Simulation summary

| Crystal | Symmetry | Case | Theory | Longitudinal modulus used as AMSET input [GPa] |
|---|---|---|---|---|
| Sc2SeS2 | C2/m | temperature: 300, bands: hse06, carriers: holes, doping: 19 | strained cells' stresses (r2SCAN) | 113 |
| MgNa₂GeTe₄ | I4̄2m, #121 | - | strained cells' stresses (r2SCAN+rVV10) | 36 |
| In2SeS2 | I41md | - | strained cells' stresses (r2SCAN+rVV10) | 37 |
| Cu2CdSiSe2S2 | Pmn21 | temperature: 600, bands: hse06, carriers: holes, doping: 19 | strained cells' stresses (r2SCAN) | 110 |